K₂H₃N in Cm was studied in HSE06+D3, where its unit cell volume (12 atoms) equals 186.0 Å³. Within r²SCAN, Sr2Au in P-3m1 is found to have a unit-cell volume of 127.0 Å³ and a number of atoms in the cell of 3. Within r²SCAN, IrRuY₂ in P4/mmm is found to have a unit cell volume (Z = 1) of 78.76 Å³ and a volume per atom of 19.69 Å³. Al₃FeRb₂ in P1̄ was studied in r²SCAN, where its cell volume V (48 atoms) equals 1888 Å³.